DFT results

When antiperovskite La₃InC is calculated with PBEsol, the unit cell volume (Z = 1) is 137.9 Å³ and the volume per atom is 27.57 Å³.
When ZnCNi3 in Pm-3m is calculated with MACE-MPA-0 (machine-learned potential), the unit cell volume is 52.94 Å³ and the number of formula units Z is 1.
When orthorhombic KScZr₂O₆ in Pmm2, No. 25 is calculated with PBEsol, the unit cell volume (10 atoms) is 141.6 Å³.
We ran r2SCAN on tetragonal Rh₃P₂ in P4̄m2, No. 115 and found that its unit cell volume is 69.42 Å³, its number of atoms in the cell is 5 and its volume per atom is 13.88 Å³.
When trigonal BaHfV₂O₈ in P3̄m1, No. 164 is calculated with PBEsol, the unit cell volume (12 atoms) is 196.3 Å³.
When triclinic Ga₇Re(BF₄)₈ in P1, No. 1 is calculated with HSEsol, the unit cell volume (Z = 1) is 745.4 Å³ and the volume per atom is 15.53 Å³.
We ran PET-OMat-S (machine-learned potential) on tetragonal CoPtCuNi in P4mm, No. 99 and found that its unit cell volume (4 atoms) is 49.56 Å³ and its volume per atom is 12.39 Å³.
We ran LDA on Ba2MgAs2 in Cmc21 and found that its unit cell volume (20 atoms) is 618.4 Å³.
When orthorhombic BaNiP₂ in Pmma, No. 51 is calculated with r2SCAN, the unit cell volume (8 atoms) is 191.8 Å³.
We ran PBEsol on tetragonal Ni₂Si₃ in P4̄c2, No. 116 and found that its unit cell volume (Z = 4) is 249.4 Å³.
When triclinic Cu₅V₂O₁₀ in P1̄, No. 2 is calculated with r2SCAN+U, the unit cell volume (Z = 1) is 197.2 Å³ and the volume per atom is 11.60 Å³.
When rhombohedral Sn₃Sb₂ in R3̄m, No. 166 is calculated with r2SCAN+rVV10, the unit cell volume (hexagonal axes, Z = 3) is 434.5 Å³.
We ran HSE06 on TlInThF6 in P-6 and found that its unit cell volume (Z = 1) is 161.1 Å³.
When Cd3HgS2Se2 in R3m is calculated with MS-PBEl, the unit cell volume (hexagonal axes, 24 atoms) is 667.4 Å³.
We ran r2SCAN on cubic La₃Pd₃As₄ in I4̄3d, No. 220 and found that its unit cell volume (Z = 4) is 895.7 Å³ and its volume per atom is 22.39 Å³.
We ran HSE06 on cubic Cr₆GaP in Pm3̄, No. 200 and found that its unit cell volume (8 atoms) is 88.69 Å³.